r²SCAN predicts that Fe8Nb3Mg (space group P3m1) has an average volume per atom of 14 Å³/atom.
HSE06 predicts that the (101) surface of Ag2CdGeS4 (space group I-42m) (ending in half a plane of Cd over S, from the bulk band edges) has a surface EA of 4.5 eV.
r2SCAN+rVV10 gives NbAg3S4 (space group P-43m) a bulk-to-shear modulus ratio of 2.35, a longitudinal speed of sound of 3.16 km s⁻¹, a S-wave velocity V_S of 1.64 km s⁻¹, an average sound velocity of 1.84 km s⁻¹, a Debye temperature of 183 K and a minimal lattice thermal conductivity (k_min) of 0.40 W/mK.
r²SCAN gives Ca2PtZn (space group Amm2) a 5d orbital population per Pt atom (occupied states) of 9.5, an occupied Pt 5d band center relative to the Fermi level of -3.08 eV, a 3d orbital population per Zn atom (occupied states) of 10 and an occupied Zn 3d band center relative to the Fermi level of -7.53 eV.
r²SCAN gives Cr2HfN (space group Cm) (remark: doubtful) an E_form of -0.5 eV per atom.
HSE06 + spin-orbit coupling gives electrons in Li2TeO3 (space group C2/c) a (S²σ/τ)_max at T = 300 K of 8.4 ×10¹⁰ W/(m K² s), a (S²σ/τ)_max at T = 600 K of 14 ×10¹⁰ W/(m K² s) and a (S²σ/τ)_max at T = 900 K of 17 ×10¹⁰ W/(m K² s).
r²SCAN gives Sn3SrBa4O12 (space group Im-3m) a calculated energy gap of 0.0 eV.
r²SCAN predicts that ZnZrSc (space group I4mm) has a Re(ε) at 633 nm of 0.78 and an Im(ε) at 633 nm of 23.
r²SCAN predicts that Zn2NI (space group Pnma) has a calculated min. direct gap (incl. SOC) of 2.22 eV.
r²SCAN predicts that barium cadmium pyrophosphate (space group P-1) has an elastic stiffness C45 of -2.6 GPa, an elastic stiffness C46 of 3.2 GPa and an elastic stiffness C56 of 2.3 GPa.
r2SCAN+rVV10 predicts that the cubic YNiBi(110)/cubic CdTe(110) interface has a work per unit area to separate the interface into two free surfaces of 1.42 J/m2, a closest atomic contact across the interface of 2.64 Å and an interface dipole Δ of -0.33 eV.
r2SCAN+rVV10 predicts that Ba8As3PCl4 (space group R-3m) has an E_form of -2.0 eV per atom.
PBEsol+DMFT gives Mn3Co4Pt (space group P-4m2) (+4.5% shear strain between [100] and [001]) a calculated energy gap of 0.0 eV.
r²SCAN predicts that TlCu2La2 (space group P4/mbm) has a calculated energy gap of 0.0 eV.
PBEsol predicts that NiSi2 (space group Fm-3m) (+2.4% biaxial strain in the (111) plane) (remark: without LO-TO splitting) has a maximum zone-center phonon frequency (no LO-TO splitting) of 332 cm⁻¹.
r2SCAN+rVV10 gives SnS2 monolayer contacted by Tl(0001) a W_ad (unrelaxed) of 0.620 J/m2, a sheet-to-surface distance of 2.79 Å, a WF of the contact of 3.67 eV and a vacuum level change (sheet-covered minus bare surface) of 1.42 eV.